Computed values

With r2SCAN, we obtain for Cu₂Sc₇Te₂ (Imm2, no. 44) a volume of the conventional unit cell (22 atoms) of 486.2 Å³.
With EAM (force field), we obtain for Ni₂Ta (Fd3̄m, no. 227) a volume of the unit cell of 303.4 Å³ and a number of atoms in the cell of 24.
With MACE-MPA-0 (machine-learned potential), we obtain for Rh a unit cell volume of 56.60 Å³ and a number of atoms in the cell of 4.
Calculations on K2CuF2Br2 (C2/m) with r²SCAN+rVV10 yield a conventional cell volume (Z = 2) of 305.2 Å³ and a volume per atom of 21.80 Å³.
Calculations on Lu₂O₂S (P3̄m1, no. 164) with r2SCAN yield a conventional cell volume of 76.80 Å³, a number of atoms in the cell of 5 and a volume per atom of 15.36 Å³.
With PBEsol, we obtain for Pd₂PrO₄ (I4₁/a, no. 88) a conventional cell volume (Z = 4) of 350.0 Å³ and a volume per atom of 12.50 Å³.
Calculations on Ca₃MgO₄ (Pmmm, no. 47) with PBEsol yield a cell volume V (Z = 1) of 101.1 Å³ and a volume per atom of 12.64 Å³.
Calculations on CuRh₅Y₆ (Cmmm, no. 65) with r2SCAN yield a cell volume V (24 atoms) of 482.2 Å³.
With PET-OMAD-S (machine-learned potential), we obtain for lonsdaleite Si a unit cell volume (4 atoms) of 80.13 Å³.
Calculations on GaAl₃Hf₈N₄ (R3̄m, no. 166) with PET-OMat-S (machine-learned potential) yield a unit cell volume (hexagonal axes) of 758.6 Å³ and a number of formula units Z of 3.
With r²SCAN+rVV10, we obtain for Ga₂Th (I4₁/amd, no. 141) a cell volume V of 263.3 Å³, a number of formula units Z of 4 and a volume per atom of 21.94 Å³.
With r2SCAN, we obtain for VPb₂O₄ (P4₂/mbc, no. 135) a unit cell volume of 443.0 Å³ and a number of atoms in the cell of 28.